Computed values

NaCl-type terbium arsenide
functional: PBE
remark: 4f moments left out
magnetic moment: 0.00 μB per formula unit